First-principles data

| Crystal | Space group | System | Method | Remark | Result |
|---|---|---|---|---|---|
| α-NaNH2 | Fddd | - | r2SCAN | - | Froehlich coupling parameter of the electron polaron 2.48; stabilisation energy of the electron polaron 124 meV; polaron mass for electrons 0.75 m0; hole Fröhlich coupling constant 6.24; average ħω_LO 49 meV |
| monoclinic Ga2S3 | Cc | - | r2SCAN | - | hole polaron coupling constant α 2.0; electron Fröhlich coupling constant 0.83 |
| Al5N2As3 | I-4m2 | - | r2SCAN | doubtful | wavenumber of the lowest-lying optical phonon at the Brillouin zone centre (negative if imaginary) 79.92 cm⁻¹ |
| Zr2FePtSb2 | I-42d | - | r2SCAN | - | maximum polar LO phonon wavenumber 289 cm⁻¹ |
| PtCu6Zn | P4/mmm | - | r2SCAN | - | bulk resistivity times mean free path along the axis where the product is largest 11.3 ×10⁻¹⁶ Ω m² |
| CaGa5Si3 | C2/m | non-spin-polarized | r2SCAN | - | enthalpy of formation -0.2 eV per atom |
| Ca2Pt3InGe4 | P-4m2 | - | r2SCAN | - | shear modulus G 24.5 GPa; Young's modulus 68.1 GPa; Poisson's ratio ν 0.39; density 9.05 g/cc; incompressibility K 102 GPa; universal anisotropy index A^U 0.19 |
| tetragonal HfH2 (101) on an orthorhombic GeS (100) substrate | - | - | r2SCAN+rVV10 | - | closest atomic contact across the interface 2.39 Å; dipole-induced potential shift at the interface 0.274 eV |